Computed values

| Formula | Space group | System | Theory | Remark | Result |
|---|---|---|---|---|---|
| Ti7AlN8 | Fm-3m | dilute O replacing N (O_N) | r²SCAN | - | ΔH_sol at saturation 0.68 eV; relaxation volume ΔV_rel 0.8 Å³ per solute atom |
| AlZr3N | Cmcm | Mg as a dilute alloying solute | r²SCAN | it replaces Al | ΔH_sol at saturation 0.38 eV; relaxation volume ΔV_rel 4.5 Å³ per solute atom |
| LaNi2Al3 | Cmcm | dilute Sn solute | r²SCAN | it replaces Al | ΔH_sol at saturation 1.16 eV; relaxation volume ΔV_rel 7.3 Å³ per solute atom |
| MnAl6 | Cmcm | dilute Cu solute | r²SCAN | it replaces Al | ΔH_sol at saturation 0.49 eV; relaxation volume ΔV_rel -1.8 Å³ per solute atom |
| AlTi2N MAX phase | - | Cr as a dilute alloying solute | r²SCAN | it replaces Al | ΔH_sol at saturation 0.68 eV; relaxation volume ΔV_rel 0.7 Å³ per solute atom; μ_solute 3.2 μB |
| epsilon-TaN | P-62m | dilute Ba replacing Ta (Ba_Ta) | r²SCAN | - | ΔH_sol at saturation 5.38 eV; relaxation volume ΔV_rel 10.2 Å³ per solute atom |
| TiSi | Cmcm | Sb as a dilute alloying solute | r²SCAN | it replaces Si | ΔH_sol at saturation 1.62 eV; relaxation volume ΔV_rel 10.7 Å³ per solute atom |
| PdNiSi2 | P21/m | Ti as a dilute alloying solute | r²SCAN | it replaces Ni | ΔH_sol at saturation 1.50 eV; relaxation volume ΔV_rel 7.9 Å³ per solute atom |
| W3Fe3N | Fd-3m | dilute Nb solute | r²SCAN | it replaces W | ΔH_sol at saturation 0.71 eV; relaxation volume ΔV_rel 2.0 Å³ per solute atom |
| Ga6Fe6Mn | Immm | Cu as a dilute alloying solute | r²SCAN | it replaces Fe | ΔH_sol at saturation 0.53 eV; relaxation volume ΔV_rel 1.6 Å³ per solute atom |
| α-AlTi3C2 | - | Te as a dilute alloying solute | r²SCAN | it replaces Al | ΔH_sol at saturation -0.24 eV; relaxation volume ΔV_rel 2.0 Å³ per solute atom |
| A15 AlNb3 | Pm-3n | Si as a dilute alloying solute | r²SCAN | it replaces Al | ΔH_sol at saturation 0.19 eV; relaxation volume ΔV_rel -3.1 Å³ per solute atom |
| oP10-CrB4 | - | Te as a dilute alloying solute | r²SCAN | it replaces B | ΔH_sol at saturation 7.62 eV; relaxation volume ΔV_rel 15.6 Å³ per solute atom |
| C54 TiGe2 | Fddd | dilute Mg solute | r²SCAN | it replaces Ge | ΔH_sol at saturation 1.10 eV; relaxation volume ΔV_rel 5.6 Å³ per solute atom |
| Ir2Si | Pnma | dilute P solute | r²SCAN | it replaces Si | ΔH_sol at saturation 0.76 eV; relaxation volume ΔV_rel 0.3 Å³ per solute atom |
| Ti4C3N | Pm-3m | Cu as a dilute alloying solute | r²SCAN | it replaces N | ΔH_sol at saturation 2.60 eV; relaxation volume ΔV_rel 10.7 Å³ per solute atom; strongest impurity–vacancy binding energy (vacancy on a neighbouring site) -0.90 eV |